First-principles data

GaNb₆Sb in Pm3̄
functional: DFT-r2SCAN
remark: metallic, and in good metals electrons carry most of the heat
B/G: 2.89
longitudinal elastic wave velocity (vl): 5.43 km s⁻¹
shear sound velocity: 2.64 km s⁻¹
average elastic wave velocity vm: 2.97 km s⁻¹
Debye temperature: 338 K
minimum lattice thermal conductivity: 0.87 W/m-K

C₂H₇NO₂S in P2₁/c
functional: r²SCAN+rVV10
hole effective mass along [010]: 1.8 m₀
hole effective mass at 12° from the a axis: 7.9 m₀
effective hole mass along a direction tilted 12° from the normal to the a–b plane: 32 m₀

CaZrS₃ (calcium zirconium sulfide) in Pnma
functional: DFT-r2SCAN
remark: without LO-TO splitting
ω_max(Γ): 354 1/cm

KSbSe2 in P-1
functional: DFT-HSE06
calculated Eg^dir: 2.13 eV
calculated electronic band gap Eg with SOC included: 2.04 eV
calculated minimum vertical band gap in the presence of SOC: 2.08 eV

InAlO3 in P63/mmc, (10-12) surface
functional: DFT-r2SCAN
γ_surf: 1.5 J/m²

AuLaBaTe₃ in P2₁/m
functional: PET-OMAD-S (machine-learned potential)
remark: doubtful: this method may have relaxed the cell to another structure than the given one
ΔHf: -1.2 eV per atom

Sc6In2O in Fm-3m
functional: MACE-MPA-0 (machine-learned potential)
softest optical mode frequency at q = 0 (negative if unstable): 100.8 1/cm

Hg₃Tl₂Br₈ in C2/m
functional: r²SCAN+rVV10
Vzz(Tl): -1.99 ×10²¹ V/m²
quadrupole asymmetry parameter for thallium: 0.86